Calculated properties

Calculations on In7CuNa6Se14 [R3] with DFT (r2SCAN) yield a total spin moment of 0.00 μB per formula unit.
Calculations on InGaTeO6 [P42nm] with hybrid DFT (HSE06) yield a total spin moment of 0.00 μB per formula unit.
Calculations on BaCu2Te2 [Pnma] with HSE06+D3 yield a total spin moment of 0.00 μB per formula unit.
Calculations on tetragonal double perovskite Sr2CdWO6 [I4/m] with hybrid DFT (HSE06) yield a total spin moment of 0.00 μB per formula unit.
With DFT (r2SCAN), we obtain for Be4FeNb [Cmmm] a total spin moment of 0.00 μB per formula unit.
Calculations on ScSiTe3 [R-3] with hybrid DFT (HSE06) yield a total spin moment of 0.00 μB per formula unit.
With DFT (r2SCAN), we obtain for Pd3B2 [Pnnm] a total spin moment of 0.00 μB per formula unit.
With optB86b-vdW, we obtain for Ge5Sb2Te5 [P3m1] a total spin moment of 0.00 μB per formula unit.
With DFT (r2SCAN), we obtain for Pt4CoV5 [P4/mmm] a total spin moment of 0.00 μB per formula unit.
Calculations on Au2SrEuAs2 [P-3m1] with rSCAN (remark: another spin order may be lower) yield a total spin moment of 6.98 μB per formula unit.
With DFT (PBE), we obtain for Fe2CeB6 [Immm] a total spin moment of 0.00 μB per formula unit.
With hybrid DFT (HSE06), we obtain for Be2MgF6 [C2] a total spin moment of 0.00 μB per formula unit.
With r2SCAN+rVV10, we obtain for In2W2O5 [P21/c] (remark: the magnetic order is undecided) a total spin moment of 0.13 μB per formula unit.
With r2SCAN+U, we obtain for V3O10As [Pc] a total spin moment of 0.00 μB per formula unit.
With DFT (r2SCAN), we obtain for MoNb2O6 [P42/n] a total spin moment of 0.00 μB per formula unit.
With DFT (r2SCAN), we obtain for CrLaAs2 [R-3m] (remark: other calculations of this phase find no net moment) a total spin moment of 2.94 μB per formula unit.